r²SCAN+U+rVV10 run on orthorhombic Na2VBr2Cl2 (#65) finished: DOS effective mass md* of the conduction band = 9.4 m₀, Nc at 300 K = 7.3e+20 per cm³, energy separation to the next conduction band of the same spin = 0.13 eV, hole effective mass mh* = 19 m₀, mh* (DOS) = 25 m₀, effective valence band density of states (300 K) = 3.1e+21 per cm³
r²SCAN+rVV10 with HSE06 band edges run on Bi2Se3O10(100) on top of InNbO4(110) finished: VBO (Bi2Se3O10 − InNbO4) = -0.05 eV
r²SCAN run on tetragonal V2CrPtN (#123) finished: Im ε_inter at ħω = 3 eV = 18, Im ε_inter at ħω = 5 eV = 9.7
r²SCAN+rVV10 with HSE06 band edges run on Pnma LaYO3(100) on F-43m TiPtGe(110) finished: VBO (LaYO3 − TiPtGe) = -3.17 eV, CBO (LaYO3 − TiPtGe) = 1.68 eV
r²SCAN run on tetragonal LaAu2ZnGe (#119) finished: main component Vzz of the EFG tensor at La = 8.57 ×10²¹ V/m², La-site field-gradient asymmetry parameter = 0.00, absolute value of eQV_zz/h at the lanthanum nucleus = 42.7 MHz, maximum lanthanum nuclear quadrupole resonance (NQR) frequency = 9.14 MHz, main component Vzz of the EFG tensor at Zn = -2.00 ×10²¹ V/m², Zn-site field-gradient asymmetry parameter = 0.00
SOGGA11 run on trigonal La3Tl2Ga (#164) (remark: doubtful: the cell isn't fully relaxed) finished: calculated band gap Eg = 0.00 eV
r²SCAN+rVV10 run on C5H3N3OS (C2/c) finished: ΔE_hull = 389 meV per atom, crystal binding energy relative to isolated atoms = 4.99 eV/atom, D_calc = 1.67 g/cm3
r²SCAN shifted to the HSE06 gap run on MgRhF6 (P312) finished: long-wavelength limit of the optical refractive index n∞ = 1.72, high-frequency dielectric constant ε∞ = 2.96, real refractive index (589 nm) = 1.82, long-wavelength Δn = 0.037, optical anisotropy Δn (589 nm) = 0.006, direct-transition absorption onset at α = 1 × 10⁴ cm⁻¹ = 2.29 eV
r²SCAN run on monoclinic Sc2Ga3Si2 (#12) finished: average Bader charge of Sc = 1.46 e, average Bader charge of Ga = -0.30 e, average Bader charge of Si = -1.02 e
r²SCAN shifted to the HSE06 gap run on tetragonal CaCe2PN5 (#140) finished: ordinary-ray index of refraction at a wavelength of 589 nm = 4.07, index of refraction along c at a wavelength of 589 nm = 3.50
PBEsol run on orthorhombic Ga4AlP4As (#44), +0.8% biaxial strain in the (010) plane (remark: doubtful) finished: static relative permittivity = 12.8
PBEsol run on Na2IrF6 (P-31m), -0.5% biaxial strain in the (0001) plane finished: electronic DOS in a window of about ±0.2 eV centered on the Fermi energy = 0.837 states/eV per atom, spin polarization P close to the Fermi level = -98.03 %, largest on-site spin moment = 0.553 Bohr magnetons, strain energy = 0.108 meV per atom, half-trace of the in-plane stress tensor (compression negative) = -0.279 GPa
MACE-MPA-0 (machine-learned potential) run on orthorhombic BaCaAg2Sn2 (#44), -2.25% biaxial strain in the (100) plane finished: strain energy = 4.853 meV per atom, half-trace of the in-plane stress tensor (compression negative) = -1.210 GPa
r²SCAN+rVV10 run on tetragonal CaLa2P2 (#127) finished: spectral position of the reflectivity minimum = 570 nm, reflectivity at the dip wavelength = 32 %
WC run on tetragonal RbSbV2O6 (#121) finished: electronic DOS in a window of about ±0.2 eV centered on the Fermi energy = 0.463 states/eV per atom, spin polarization P close to the Fermi level = 49.21 %, largest on-site spin moment = 0.700 Bohr magnetons
HSE06+D3(BJ) run on monoclinic HfZrTa2Se8 (#12) finished: electronic DOS in a window of about ±0.4 eV centered on the Fermi energy = 0.273 states/eV per atom
r²SCAN run on Co3B (Pnma), dilute Al solute (remark: it replaces Co; with a chemical potential of 0.0 eV for the replaced atom) finished: solution energy relative to the elemental solute = -0.64 eV
HSE06 with spin–orbit coupling run on monoclinic CaAl2O4 (monocalcium aluminate) (#11), valence-band holes finished: thermopower at 300 K for a doping level of 1e+18 cm⁻³ = 590 uV/K, thermopower at 300 K for a doping level of 1e+19 cm⁻³ = 392 uV/K, thermopower at 300 K for a doping level of 1e+20 cm⁻³ = 194 uV/K, thermopower at 300 K for a doping level of 1e+21 cm⁻³ = 45 uV/K
r²SCAN+rVV10 run on α-HgI2 (P42/nmc) finished: u_rms,∥c(Hg, 298 K) = 0.220 angstrom, root-mean-square displacement of mercury perpendicular to the c axis at 298 K = 0.208 angstrom, u_rms,∥c(I, 298 K) = 0.184 angstrom, root-mean-square displacement of iodine perpendicular to the c axis at 298 K = 0.212 angstrom
r²SCANh run on tetragonal GeSi3 (#115), +2.4% uniaxial strain along [100], other dimensions held finished: calculated band gap Eg = 1.00 eV
vdW-DF3-opt1 run on tetragonal PdNiSn4 (#123), at 4 GPa finished: electronic DOS in a window of about ±0.2 eV centered on the Fermi energy = 0.423 states/eV per atom
r²SCAN run on Pb3GeO5 (P21) (remark: signs depend on the cell's orientation) finished: piezo coefficient d34 = -8.6 pC/N, piezo coefficient d36 = 4.4 pC/N
HSE06 run on trigonal CsHgInF6 (#149) finished: calculated band gap Eg = 5.03 eV
r²SCAN run on tetragonal SrPd2O4 (#88) finished: average spin moment per Pd atom including induced moments = 0.99 Bohr magnetons